Computed values

[HSE12s] Cd3WN4 (I-42m): unit cell volume = 243.8 Å³, number of atoms in the cell = 16, volume per atom = 15.24 Å³
[r2SCAN meta-GGA] scheelite-type barium molybdate: unit cell volume (Z = 4) = 402.5 Å³
[r2SCAN meta-GGA] RuIrCu2Zn4 (P4/mmm, #123): unit cell volume (8 atoms) = 103.8 Å³, volume per atom = 12.98 Å³
[DFT-LDA] ordered Ga0.6In0.4P0.8Sb0.2 (Imm2, #44): unit cell volume (20 atoms) = 464.6 Å³, volume per atom = 23.23 Å³
[r2SCAN meta-GGA] BaCa2Ti3O9 (Cmmm, #65): unit cell volume (Z = 2) = 357.4 Å³
[r2SCAN meta-GGA] ScAs (P-6m2): unit cell volume (2 atoms) = 42.78 Å³
[PBE+U] SrTi2V2O9 (P1, #1): unit cell volume (28 atoms) = 348.9 Å³, volume per atom = 12.46 Å³
[HSE06 hybrid DFT] CaSc2Cu3 (P4/mmm): unit cell volume = 114.7 Å³, number of atoms in the cell = 6
[DFT (PBEsol)] In2AlGaSb4 (I-42m, #121): unit cell volume = 506.4 Å³, number of formula units Z = 2
[BLYP+D3(BJ)] Cs2MgCl4 (I4/mmm, #139): unit cell volume (Z = 2) = 436.1 Å³, volume per atom = 31.15 Å³
[PBE0] BaPb2F6 (P3, #143): unit cell volume = 150.6 Å³, number of formula units Z = 1
[r2SCAN meta-GGA] Sr3AlO4F (I4/mcm): unit cell volume = 509.0 Å³, number of formula units Z = 4